Simulation summary

r2SCAN predicts that the Ti-Ta-Zn compound TiTaZn2 in P4/mmm, #123 has a reflectance (450 nm) of 49 %, a reflectance (550 nm) of 50 %, a reflectance (633 nm) of 49 % and a reflectance (650 nm) of 50 %. r2SCAN gives the Y-Ni-In compound Y4NiIn in F-43m, #216 a reflectance (450 nm) of 55 %, a reflectance (550 nm) of 56 %, a reflectance (633 nm) of 51 % and a reflectance (650 nm) of 50 %. r2SCAN predicts that TiCoB (titanium cobalt boride) in P-62m, #189 has a reflectance (450 nm) of 56 %, a reflectance (550 nm) of 54 %, a reflectance (633 nm) of 52 % and a reflectance (650 nm) of 52 %. r2SCAN predicts that the Nb-Co-Rh-Zn compound NbCoRhZn in F-43m, #216 has a reflectance (450 nm) of 57 %, a reflectance (550 nm) of 55 %, a reflectance (633 nm) of 53 % and a reflectance (650 nm) of 53 %.